| Formula | Symmetry | Functional | Result |
|---|---|---|---|
| Al5SeS4 | Immm | GGA-PBEsol | cell volume 348.0 Å³; number of formula units Z 2 |
| MnNbAs2 | P-3m1 | GGA-PBEsol | volume of the unit cell (4 atoms) 63.22 Å³ |
| PdNi3Si4 | P21/m | GGA-PBE | cell volume V (16 atoms) 207.4 Å³ |
| Mn2FeO5 | Cmcm | r2SCAN+rVV10 | cell volume V 344.0 Å³; number of formula units Z 4; volume per atom 10.75 Å³ |
| Nb4As3 | Cmcm | GGA-PBEsol | unit cell volume (Z = 8) 955.4 Å³ |
| AgCd2InSe4 | I-42m | OFR2 | cell volume V (16 atoms) 445.4 Å³; volume per atom 27.84 Å³ |
| NiPb3P4 | I-42m | GGA-PBE | unit cell volume 418.2 Å³; number of formula units Z 2 |
| TaMo5N6 | C2/m | PET-OMat-S (machine-learned potential) | unit cell volume (24 atoms) 244.5 Å³; volume per atom 10.19 Å³ |
| SrAl2ZrO6 | R32 | MACE-MPA-0 (machine-learned potential) | unit cell volume (hexagonal axes) 315.9 Å³; number of formula units Z 3 |
| Sr2CuO2Br2 | I4/mmm | PBE+D3(BJ) | unit cell volume 272.6 Å³; number of formula units Z 2; volume per atom 19.47 Å³ |
| HfSnS4 | Cmmm | GGA-PBE | cell volume 280.6 Å³; number of formula units Z 2 |
| LaYCu2O6 | R32 | HSEsol | unit cell volume (hexagonal axes) 321.7 Å³; number of atoms in the cell 30; volume per atom 10.72 Å³ |
| SnSi | P2_1 | r²SCAN | cell volume V 290.6 Å³; number of formula units Z 6; volume per atom 24.21 Å³ |
| BaTeF6 | Fdd2 | GGA-PBEsol | cell volume V 2026 Å³; number of formula units Z 16 |
| CaHf(PO4)2 | C2/m | HSE | volume of the conventional unit cell (24 atoms) 318.7 Å³; volume per atom 13.28 Å³ |
| Nb4RuAlC2 | P-6m2 | PET-OMat-S (machine-learned potential) | unit cell volume (Z = 1) 115.7 Å³ |
| Li4NiSn4O12 | C2/m | r²SCAN | unit-cell volume 951.7 Å³; number of atoms in the cell 84 |
| Cu2PdGeO4 | C2/m | r²SCAN | volume of the conventional unit cell 195.8 Å³; number of formula units Z 2; volume per atom 12.24 Å³ |
| HfSi2N4 | Imma | MACE-MPA-0+D3(BJ) (machine-learned potential) | unit cell volume 279.3 Å³; number of atoms in the cell 28; volume per atom 9.976 Å³ |
| YNi2In4 | I4/mmm | WC | volume of the conventional unit cell (Z = 2) 269.7 Å³ |
| MgYZn2Al | I-4m2 | OFR2 | conventional cell volume (Z = 2) 190.5 Å³; volume per atom 19.05 Å³ |
| Na2MgSbBr | P4/nmm | optB86b-vdW | cell volume 277.8 Å³; number of atoms in the cell 10 |
| MnCo | P-6m2 | SevenNet-0 (machine-learned potential) | unit cell volume 20.78 Å³; number of atoms in the cell 2; volume per atom 10.39 Å³ |
| H3Br3O2 | P1 | optB86b-vdW | cell volume V 169.4 Å³; number of atoms in the cell 8 |